Calculated properties

GeTa4Te4 [Ibam] by r2SCAN+rVV10 → density 9.04 g/cm³, energy above competing phases 13 meV/atom, cohesive energy 5.69 eV/atom, states at Fermi level 0.08 per eV per atom
alpha-BiF3 by r2SCAN+rVV10 → density 9.61 g/cm³, energy above competing phases 200 meV/atom, cohesive energy 3.77 eV/atom [expt.: density = 8.3 g/cm³ (cubic, 298 K); BiF3 (phase not stated): cohesive energy = 3.47 eV per atom (heats of formation)]
Hf2N [P-3m1] by DFT-r2SCAN → density 13.25 g/cm³, cohesive energy 7.20 eV/atom, states at Fermi level 0.71 per eV per atom
NaBO2 [Pnma] by DFT-r2SCAN → density 2.12 g/cm³, cohesive energy 5.63 eV/atom [expt.: NaBO2 (R-3c): density = 2.5 g/cm³]
CsTlWO4 [C2/c] by DFT-r2SCAN → density 6.08 g/cm³, cohesive energy 5.22 eV/atom
orthorhombic LiMgN by DFT-PBE → density 2.37 g/cm³, energy above competing phases -54 meV/atom, cohesive energy 3.43 eV/atom [expt.: LiMgN (antifluorite type): density = 2.41 g/cm³]
Cs2ThI6 [P-3m1] by r2SCAN+rVV10 → density 4.98 g/cm³, energy above competing phases 5 meV/atom, cohesive energy 3.48 eV/atom
K2TcI6 [Fm-3m] by DFT-r2SCAN → density 4.25 g/cm³, energy above competing phases 21 meV/atom, cohesive energy 2.62 eV/atom
α-SrUO4 by r2SCAN+rVV10 → density 7.94 g/cm³, cohesive energy 6.72 eV/atom
RhTeCl [P-3m1] by r2SCAN+rVV10 → density 6.32 g/cm³, cohesive energy 3.90 eV/atom
ScMnBe [P4_122] by DFT-r2SCAN → density 4.03 g/cm³, cohesive energy 3.81 eV/atom, states at Fermi level 0.921 per eV per atom
TiNb4MoSn2 [P-4m2] by DFT-r2SCAN → density 8.64 g/cm³, cohesive energy 5.54 eV/atom, states at Fermi level 1.29 per eV per atom
B2 TaRu [Pm-3m] by DFT-PBEsol → density 15.13 g/cm³, states at Fermi level 1.64 per eV per atom [expt.: TaRu (L1_0, P4/mmm): density = 14.83 g/cm³]
Th4CN3 [Pm-3m] by DFT-r2SCAN → density 11.43 g/cm³, energy above competing phases 7 meV/atom, cohesive energy 7.13 eV/atom, states at Fermi level 0.39 per eV per atom
Y3Ni4B4C3 [I4/mmm] by DFT-PBE → density 5.94 g/cm³, energy above competing phases 0 meV/atom, cohesive energy 6.25 eV/atom, states at Fermi level 0.31 per eV per atom
ordered PBr0.5Cl3.5 [Cm] by r2SCAN+D4 → density 2.22 g/cm³, energy above competing phases 31 meV/atom
NaCrTi2O6 [Cm] by r2SCAN+U → density 3.44 g/cm³, energy above competing phases 53 meV/atom
RbNaO [P-62m] by r2SCAN+rVV10 → density 3.88 g/cm³, energy above competing phases 114 meV/atom, cohesive energy 2.76 eV/atom
KAsSe2 [C2/c] by DFT-r2SCAN → density 3.50 g/cm³, energy above competing phases 26 meV/atom, cohesive energy 2.89 eV/atom
CaFe3O5 [Cmcm] by r2SCAN+U+rVV10 → density 5.00 g/cm³, energy above competing phases -14 meV/atom
AgPbIrF6 [P312] by DFT-r2SCAN → density 7.07 g/cm³, energy above competing phases 59 meV/atom, cohesive energy 3.79 eV/atom
LiTi3C2 [P6_3/mmc], spin-paired calculation by DFT-r2SCAN → density 3.50 g/cm³, cohesive energy 5.77 eV/atom, states at Fermi level 0.62 per eV per atom
Cr2Ti2CN3 [P4/mmm] by DFT-r2SCAN → density 5.69 g/cm³, cohesive energy 5.94 eV/atom, states at Fermi level 0.193 per eV per atom
NbSCl3 [C2/c] by PBE+D3 → density 3.15 g/cm³
Y2BeB2O7 [P-42_1m] by DFT-r2SCAN → density 4.59 g/cm³, cohesive energy 6.99 eV/atom
TiNb2 [P4/mmm] by DFT-PBE → density 7.29 g/cm³, energy above competing phases 50 meV/atom, cohesive energy 6.37 eV/atom, states at Fermi level 1.85 per eV per atom
rhombohedral CdSnO3 by DFT-PBEsol → density 7.097 g/cm³, mean distance to the nearest neighbour 2.095 Å, lattice constant a 5.493 Å, lattice constant c 14.99 Å, mean distance from the Sn site to its 6 nearest neighbours 2.092 Å [expt.: a = 5.454, c = 14.968 Å (ilmenite); CdSnO3 (perovskite type, Pnma): density = 7.615 g/cm³ (X-ray cell volume)]
RhPtPbSb [P3m1] by DFT-r2SCAN → density 12.65 g/cm³, energy above competing phases 52 meV/atom, cohesive energy 4.48 eV/atom, states at Fermi level 0.46 per eV per atom
AgAlO2 [P6_3/mmc] by DFT-PBE → density 6.09 g/cm³, energy above competing phases -46 meV/atom, cohesive energy 4.99 eV/atom
Mg2TaO3(BO3) [Cmcm] by DFT-r2SCAN → density 5.37 g/cm³, energy above competing phases 104 meV/atom, cohesive energy 6.36 eV/atom
RbAu3 [P6/mmm] by DFT-r2SCAN → density 9.34 g/cm³, energy above competing phases 59 meV/atom, cohesive energy 2.95 eV/atom, states at Fermi level 0.20 per eV per atom
NbSiC2 [P6_3mc] by DFT-PBE → density 4.837 g/cm³, mean distance to the nearest neighbour 1.967 Å, lattice constant a 3.224 Å, lattice constant c 11.06 Å, mean distance from the Nb site to its 4 nearest neighbours 2.090 Å